First-principles data

Crystal & Space group & Theory & Remark & Net magnetic moment [μB/formula unit] \\
\hline
Ba3Zr3O6N2 & P4/mmm & r2SCAN & - & 0.00 \\
rhombohedral Lu6WO12 & R-3 & r²SCAN+rVV10 & - & 0.00 \\
cubic Mn3InC & Pm-3m & PBE & other calculations of this phase find no net moment & 6.02 \\
hexagonal HfFe & P-6m2 & PBE & - & 0.00 \\
NiBF6 & P-1 & r²SCAN+U & - & 0.00 \\
LaCrH6 & R-3m & DD-r²SCANH & not the ground state & 3.00 \\
hexagonal TiPtZn & P-62m & r2SCAN & - & 0.52 \\
CoFe2Si & Fm-3m & HSE06 & - & 7.01 \\
In3AsSe2S & Cm & HSE06+D3 & - & 0.00 \\
orthorhombic K2P2S6 & Immm & r2SCAN & - & 0.00 \\
tetragonal Co8Si & I4/mmm & r2SCAN & - & 13.9 \\
cubic Cu3Al5As2Se6 & I-43m & r²SCAN+rVV10 & - & 0.00 \\
orthorhombic U3Pt3Ga8 & Immm & PBEsol & - & 7.49 \\
RaTiO3 & Pm-3m & r²SCANh & - & 0.00 \\
rhombohedral SrNH & R3m & r²SCAN+rVV10 & - & 0.00 \\
cubic Nb3Ni3C & Fd-3m & r2SCAN & - & 1.28 \\
rhombohedral Mn2Fe4Co & R3m & r2SCAN & another spin order may be lower & 20.29 \\
Bi2TeS2 & R3m & vdW-DF3-opt2 & - & 0.00 \\
monoclinic Ba2Cu2Cr2TeS5 & Pm & r2SCAN & another spin order may be lower & 6.0 \\
rhombohedral Li3Al3Te2O12 & R3 & r2SCAN & - & 0.00 \\
monoclinic La2I3Br2 & P2_1/m & r²SCAN+D4 & the magnetic order is undecided & 0.00 \\
orthorhombic LaAgTi2O6 & Cmmm & r²SCANh & - & 0.00 \\
Cu2Be2GeO5 & P21/m & r²SCAN+rVV10 & - & 0.00 \\
trigonal Mg9HgAl4Se16 & P-3m1 & r2SCAN & - & 0.00 \\
hexagonal MnPtGa & P6_3/mmc & LDA & - & 3.43 \\
orthorhombic Au2SiTeS2 & Fmmm & r²SCAN+rVV10 & - & 0.00 \\
shandite-type Co3Sn2S2 & - & PBEsol & - & 0.94 \\
monoclinic PdTaNbS6 & Cm & r²SCAN+rVV10 & - & 0.00 \\
rhombohedral Fe2Rh2Pd3 & R3m & HSE06 & another spin order may be lower & 9.20 \\
orthorhombic Li2CoSnS4 & Fmm2 & SCAN & - & 0.00 \\
tetragonal K2Ti2F4Br3Cl & I4mm & PBEsol & another spin order may be lower & 2.00 \\
cubic AcTiO3 & Pm-3m & r2SCAN & - & 0.00 \\